Simulation summary

formula & space group & case & method & result & experimental value \\
\hline
K$_{3}$Al$_{2}$As$_{3}$ & #11 & Ge-for-As substitution (Ge$_{As}$), site 2e, (x, y, z) = (0.31, 0.25, 0.47), μ limit with the lowest defect E$_{form}$ & r2SCAN+rVV10 with HSE06 band edges & formation energy (E$_{F}$ = E$_{g}$/2) 0.33 eV & - \\
anatase TiO2 & I41/amd & - & r2SCAN & average electron effective mass 0.66 m_0 & electron mass = 1 m_e (anatase, single crystal) \\